DFT results

CoSn4 [Ccce]
functional: hybrid DFT (HSE06)
unit cell volume (20 atoms): 434.6 Å³
volume per atom: 21.73 Å³

Hf2TiMoO8 [No. 8]
functional: PW91
unit cell volume: 331.5 Å³
number of atoms in the cell: 24

KNaSbNbO6 [No. 216]
functional: DFT-PBE
unit cell volume: 508.8 Å³
number of atoms in the cell: 40

Ti8Rh7Bi8 [No. 216]
functional: r2SCAN+rVV10
cell volume: 1880 Å³
number of atoms in the cell: 92
volume per atom: 20.43 Å³

Zr4Mo3Re3Tc2 [Amm2]
functional: DFT (r2SCAN)
cell volume: 423.6 Å³
number of atoms in the cell: 24

As [R-3m]
functional: rev-vdW-DF2
unit cell volume (hexagonal axes, 24 atoms): 664.6 Å³

Sc4Ni2ZnGa [No. 166]
functional: DFT (r2SCAN)
conventional cell volume (hexagonal axes, Z = 3): 409.9 Å³

LiIrTe2 [No. 164]
functional: hybrid DFT (HSE06)
cell volume V (Z = 1): 86.77 Å³

HfZr2PbO8 [No. 121]
functional: r2SCAN+rVV10
unit cell volume (Z = 2): 277.6 Å³

PZT 50/50 [No. 123]
functional: DFT-PBE
volume of the unit cell: 136.3 Å³
number of atoms in the cell: 10

Ti2FeNiPt2Ga2 [No. 115]
functional: DFT (r2SCAN)
cell volume: 111.8 Å³
number of atoms in the cell: 8
volume per atom: 13.97 Å³

CsKPdI4 [No. 47]
functional: DFT-PBEsol
unit cell volume (Z = 1): 314.3 Å³